{"formula": "Ca2YW2O12As", "sg": "I4_1/a, #88", "xc": "r²SCAN", "1D u_rms(Ca) at 298 K [angstrom]": 0.086, "1D u_rms(Y) at 298 K [angstrom]": 0.069, "1D u_rms(W) at 298 K [angstrom]": 0.072, "1D u_rms(As) at 298 K [angstrom]": 0.068, "1D u_rms(O) at 298 K [angstrom]": 0.090}
{"formula": "dolomite-type BaSnB2O6", "xc": "r²SCAN", "1D u_rms(Ba) at 298 K [angstrom]": 0.098, "1D u_rms(Sn) at 298 K [angstrom]": 0.073, "1D u_rms(B) at 298 K [angstrom]": 0.084, "1D u_rms(O) at 298 K [angstrom]": 0.105}